DFT results

compound  symmetry  case  functional  remark  result
C11H10MoNO4Pt  P-1, No. 2  -  r2SCAN+rVV10 shifted to the HSE06 gap  -  refractive index at 589 nm (at 39° from b) 2.12; refractive index at 589 nm (at 20° from a) 2.27; refractive index at 589 nm (at 44° from c) 2.79
FeCo2  I4/mmm  -  r2SCAN with spin–orbit coupling  -  orbital moments (spins along c, Co) 0.061 μB; orbital moments (spins along a, Co) 0.065 μB
ScAuIn2  I4/mmm, No. 139  -  DFT (r2SCAN)  -  bulk modulus 82 GPa
Ba8Ge2Si  C2/m, No. 12  -  DFT (r2SCAN)  -  elastic constant (C44) 11.7 GPa; elastic constant (C55) 7.6 GPa; elastic constant (C66) 13.4 GPa; elastic constant (C15) -3.3 GPa; elastic constant (C25) -3.1 GPa; elastic constant (C35) -1.3 GPa
Fe2Co5Ir  I4/mmm, No. 139  -  DFT (r2SCAN)  -  states at Fermi level with spin-orbit coupling 0.64 per eV per atom; cohesive energy with spin-orbit coupling 4.93 eV/atom
HgAsP  R3m, No. 160  -  r2SCAN+rVV10 and r2SCAN  signs depend on the cell's orientation  piezoelectric stress coefficient (e15) -0.16 C/m²; piezoelectric stress coefficient (e22) 0.00 C/m²; piezoelectric stress coefficient (e31) 0.06 C/m²; piezoelectric stress coefficient (e33) -0.22 C/m²
Sr4OCl6 (strontium oxide chloride)  P63mc, No. 186  -  r2SCAN and r2SCAN+rVV10  -  electronic permittivity 2.95; ionic permittivity 4.66; refractive index 1.72; birefringence 0.009; reflectance below the gap 0.070; electronic polarisability 26.0 Å³ per formula unit
defect chalcopyrite zinc indium telluride  -  conduction electrons  HSE06 with spin–orbit coupling  -  Seebeck coefficient at 900 K (doping 1e+18 per cm³) -572 μV/K; Seebeck coefficient at 900 K (doping 1e+19 per cm³) -382 μV/K; Seebeck coefficient at 900 K (doping 1e+20 per cm³) -227 μV/K; Seebeck coefficient at 900 K (doping 1e+21 per cm³) -111 μV/K
Y3Ag2Sn4  C2/m, No. 12  -  DFT (r2SCAN)  -  elastic constant (C46) 4.1 GPa
Y3Fe6Co2Ni  R-3m  -  DFT (r2SCAN)  -  site moments (Fe) 2.79 μB; site moments (Co) 1.89 μB; site moments (Ni) 0.71 μB
L12 trinickel silicide  -  ε_[110] = +1%, uniaxial  GFN1-xTB (tight binding)  -  volume 13 Å³/atom
Hf2TiIn  P4/mmm  -  DFT (r2SCAN)  -  resistivity times mean free path along worst axis 27.8 ×10⁻¹⁶ Ω m²
Mg5In2Sn2  C2/m, No. 12  -  DFT (r2SCAN)  metallic, and in good metals electrons carry most of the heat  bulk over shear modulus 2.29; longitudinal sound speed 4.00 km/s; transverse sound speed 2.10 km/s; mean sound speed 2.35 km/s; Debye temperature 242 K; minimum lattice thermal conductivity 0.55 W/(m K)
Y4CNS2  P2/m, No. 10  -  DFT (r2SCAN)  -  mean Bader basin volume (Y) 14.2 Å³; mean Bader basin volume (C) 20.3 Å³; mean Bader basin volume (N) 17.9 Å³; mean Bader basin volume (S) 25.8 Å³
YNiBi (100) (F-43m) on top of MgTa2O6 (100) (P42/mnm)  -  -  r2SCAN+rVV10  -  work of separation 1.52 J/m²; shortest distance across 2.13 Å; interface dipole -0.880 eV
YbPd3B  Pm-3m, No. 221  -  DFT (r2SCAN)  -  interband ε2 (0.5 eV) 63; interband ε2 (0.75 eV) 40; interband ε2 (1 eV) 23; interband ε2 (1.25 eV) 15; interband ε2 (1.5 eV) 10; interband ε2 (2 eV) 18